Task: estimate the r²SCAN shifted to the HSE06 gap result for GaBaON (No. 29).
Answer: direct absorption edge (α = 1 μm⁻¹) 3.40 eV, calculated E_onset − E_g 0.36 eV, direct absorption edge (α = 10 μm⁻¹) 4.56 eV, optical absorption coefficient for vertical transitions at a wavelength of 589 nm 0.00 per μm and ideal solar cell efficiency η (thickness L = 0.5 μm, direct absorption) 1.8 %